We ran DFT (r2SCAN) on amorphous Si51Al49 oxynitride with 6% N (remark: a learned potential made the glass) and found that its static k value is 5.706.